Computed values

Calculations on Li2PaTaO6 [P21/c] with DFT (r2SCAN) yield a Pa 6d orbital occupancy per atom of 1.6, a protactinium 6d band centre (filled states only, valence band top at zero) of -3.07 eV, a Pa 5f orbital occupancy per atom of 1.5, a protactinium 5f band centre (filled states only, valence band top at zero) of -1.67 eV, a Ta 5d orbital occupancy per atom of 2.3 and a tantalum 5d band centre (filled states only, valence band top at zero) of -3.44 eV.
Calculations on orthorhombic MgPd2As [#62] with DFT (r2SCAN) yield a Pd 4d orbital occupancy per atom of 9.3, a Pd 4d-band center vs. E_F (occupied states) of -3.33 eV, an As 4s orbital occupancy per atom of 1.6, an As 4s-band center vs. E_F (occupied states) of -12.01 eV, an As 4p orbital occupancy per atom of 3.8 and an As 4p-band center vs. E_F (occupied states) of -4.42 eV.
With DFT (r2SCAN), we obtain for monoclinic YCd4O(BO3)3 [#8] an O 2p orbital occupancy per atom of 5.1 and an oxygen 2p band centre (filled states only, valence band top at zero) of -2.79 eV.
With DFT (r2SCAN), we obtain for monoclinic InRuO4 [#13] an O 2p orbital occupancy per atom of 4.8 and an oxygen 2p band centre (filled states only, valence band top at zero) of -3.42 eV.
Calculations on monoclinic Zr3Pd4P4 [#6] with DFT (r2SCAN) yield a Zr 4d orbital occupancy per atom of 3.0, a Zr 4d-band center vs. E_F (occupied states) of -3.14 eV, a Pd 4d orbital occupancy per atom of 9.2, a Pd 4d-band center vs. E_F (occupied states) of -3.93 eV, a P 3p orbital occupancy per atom of 3.8 and a P 3p-band center vs. E_F (occupied states) of -4.24 eV.
With DFT (r2SCAN), we obtain for orthorhombic CsBa2BiO5 [#71] a Bi 6p orbital occupancy per atom of 1.1, a bismuth 6p band centre (filled states only, valence band top at zero) of -3.28 eV, an O 2p orbital occupancy per atom of 5.2 and an oxygen 2p band centre (filled states only, valence band top at zero) of -1.21 eV.
With DFT (r2SCAN), we obtain for tetragonal Gd2VO4(PO4) [#119] a Gd 5d orbital occupancy per atom of 1.1, a gadolinium 5d band centre (filled states only, valence band top at zero) of -2.94 eV, a Gd 4f orbital occupancy per atom of 7.1, a gadolinium 4f band centre (filled states only, valence band top at zero) of -2.11 eV, a V 3d orbital occupancy per atom of 2.9 and a vanadium 3d band centre (filled states only, valence band top at zero) of -3.37 eV.
With DFT (r2SCAN), we obtain for CaMgGe2 [Pnma] a Ge 4s orbital occupancy per atom of 1.6, a Ge 4s-band center vs. E_F (occupied states) of -8.96 eV, a Ge 4p orbital occupancy per atom of 3.6 and a Ge 4p-band center vs. E_F (occupied states) of -3.15 eV.
Calculations on Fr4HfPo4 [I-42m] with r²SCAN+rVV10 yield a Hf 5d orbital occupancy per atom of 2.8, a hafnium 5d band centre (filled states only, valence band top at zero) of -1.24 eV, a Po 6p orbital occupancy per atom of 4.9 and a polonium 6p band centre (filled states only, valence band top at zero) of -0.92 eV.
With DFT (r2SCAN), we obtain for rhombohedral Cs2NaAg3F12 [#148] a Cs 5p orbital occupancy per atom of 6.0, a cesium 5p band centre (filled states only, valence band top at zero) of -4.41 eV, an Ag 4d orbital occupancy per atom of 8.9, a silver 4d band centre (filled states only, valence band top at zero) of -2.89 eV, a F 2p orbital occupancy per atom of 5.6 and a fluorine 2p band centre (filled states only, valence band top at zero) of -1.89 eV.
With DFT (r2SCAN), we obtain for orthorhombic La3Pd4Ge2Si2 [#71] a La 5d orbital occupancy per atom of 2.0, a La 5d-band center vs. E_F (occupied states) of -2.36 eV, a La 4f orbital occupancy per atom of 0.2, a La 4f-band center vs. E_F (occupied states) of -1.84 eV, a Pd 4d orbital occupancy per atom of 9.2 and a Pd 4d-band center vs. E_F (occupied states) of -3.49 eV.
With r²SCAN+rVV10, we obtain for rhombohedral La7CuBr12 [#148] a La 5d orbital occupancy per atom of 1.9, a La 5d-band center vs. E_F (occupied states) of -2.99 eV, a La 4f orbital occupancy per atom of 0.2, a La 4f-band center vs. E_F (occupied states) of -2.95 eV, a Cu 3d orbital occupancy per atom of 9.5 and a Cu 3d-band center vs. E_F (occupied states) of -3.54 eV.
Calculations on tetragonal MnRh4AuGa2 [#123] with DFT (r2SCAN) yield a Mn 3d orbital occupancy per atom of 5.5, a Mn 3d-band center vs. E_F (occupied states) of -2.64 eV, a Rh 4d orbital occupancy per atom of 8.4, a Rh 4d-band center vs. E_F (occupied states) of -2.37 eV, an Au 5d orbital occupancy per atom of 9.6 and an Au 5d-band center vs. E_F (occupied states) of -4.74 eV.
With DFT (r2SCAN), we obtain for Sr2Cu5Al5 [Amm2] a Cu 3d orbital occupancy per atom of 9.8, a Cu 3d-band center vs. E_F (occupied states) of -3.36 eV, an Al 3p orbital occupancy per atom of 2.8 and an Al 3p-band center vs. E_F (occupied states) of -3.14 eV.
With r²SCAN+U, we obtain for monoclinic Sr2CuRh3O8 [#8] a Cu 3d orbital occupancy per atom of 9.3, a copper 3d band centre (filled states only, valence band top at zero) of -3.69 eV, a Rh 4d orbital occupancy per atom of 7.2, a rhodium 4d band centre (filled states only, valence band top at zero) of -2.60 eV, an O 2p orbital occupancy per atom of 5.0 and an oxygen 2p band centre (filled states only, valence band top at zero) of -3.95 eV.
With DFT (r2SCAN), we obtain for rhombohedral Zr2InS [#160] a S 3p orbital occupancy per atom of 4.3 and a S 3p-band center vs. E_F (occupied states) of -6.39 eV.